Computed values

compound, symmetry, functional, enthalpy of formation [eV per atom]
BiSeBr, Pnma, r²SCAN+D4, -0.63
Li3AlS3, C2/c, r²SCAN+rVV10, -1.48
Na2Al2Sb2O7, P-3m1, r²SCAN+rVV10, -2.28
La3RhAu5, P-62m, r2SCAN meta-GGA, -0.82